Simulation summary

r2SCAN predicts that Ce2N7P3 (C2/c, No. 15) has a magnetic polarization J of 0.16 T.
r2SCAN predicts that Ag4HfZr (P4/mmm, No. 123) has a magnetic polarization J of 0.018 T and a spin polarization P at the Fermi energy of 3 %.
r2SCAN predicts that AlBa2Ge2Sr (Ibam, No. 72) has a magnetic polarization J of 0.057 T and a spin polarization P at the Fermi energy of 86 %.
r2SCAN+rVV10 gives Cl12Rb4RhTe (P4/mmm, No. 123) a magnetic polarization J of 0.019 T and a spin polarization P at the Fermi energy of -61 %.
r2SCAN predicts that NiRh2Sn (I4/mmm, No. 139) has a magnetic polarization J of 0.30 T and a spin polarization P at the Fermi energy of -51 %. Experiment gives NiRh2Sn (L2_1 Heusler, Fm-3m) a saturation moment per atom of 0.15 μB (4.2 K, in 66 kOe field).
r2SCAN+U predicts that NaCrSi2O6 (C2/c) has a magnetic polarization J of 0.33 T.
r2SCAN+U predicts that RbMnPaO5 (Cc) has a magnetic polarization J of 0.26 T.
r2SCAN predicts that C15 NpOs2 has a magnetic polarization J of 0.67 T and a spin polarization P at the Fermi energy of 41 %. In experiments on it, the saturation moment per atom is 0.13 μB (0 K).
r2SCAN predicts that CF2GdKO3 (Fddd, No. 70) has a magnetic polarization J of 0.77 T.
r2SCAN+rVV10 gives CrNp2S6Tl2 (C2/m, No. 12) a magnetic polarization J of 0.40 T.
r2SCAN gives AuNiPd2 (R-3m, No. 166) a magnetic polarization J of 0.30 T and a spin polarization P at the Fermi energy of -47 %.
r2SCAN+rVV10 predicts that GeLa6Se4 (Cmcm, No. 63) has a magnetic polarization J of 0.064 T and a spin polarization P at the Fermi energy of 3 %.
r2SCAN gives FrNa4Hg3F12 (Im-3) a magnetic polarization J of 0.039 T and a spin polarization P at the Fermi energy of -100 %.
r2SCAN+U predicts that ScCrAsO6 (P42nm) has a magnetic polarization J of 0.26 T.
r2SCAN+U gives FeK3O8V2 (P-3m1, No. 164) a magnetic polarization J of 0.29 T.
r2SCAN gives Ni2Sc5Sn (I4/mcm, No. 140) a magnetic polarization J of 0.024 T and a spin polarization P at the Fermi energy of 19 %.
r2SCAN gives O3S4Sr3V2 (P6_3, No. 173) a magnetic polarization J of 0.098 T.
r2SCAN+U predicts that AgCsF5Ni (Imma, No. 74) has a magnetic polarization J of 0.087 T.
r2SCAN+rVV10 gives Cs3As2 (C2/c) a magnetic polarization J of 0.058 T and a spin polarization P at the Fermi energy of -100 %.
r2SCAN predicts that Co8MgSc3 (R3m, No. 160) has a magnetic polarization J of 0.71 T and a spin polarization P at the Fermi energy of -59 %.
r2SCAN predicts that Ge2PdY2 (C2/m, No. 12) has a magnetic polarization J of 0.061 T and a spin polarization P at the Fermi energy of 40 %.
r2SCAN+U predicts that Cs2Np3O14Se2 (P-1, No. 2) has a magnetic polarization J of 0.029 T.
r2SCAN gives FeNiTi2 (Fm-3m, No. 225) a magnetic polarization J of 0.23 T and a spin polarization P at the Fermi energy of -22 %.
r2SCAN predicts that MnFe6Al3 (P21/m) has a magnetic polarization J of 1.65 T and a spin polarization P at the Fermi energy of -21 %.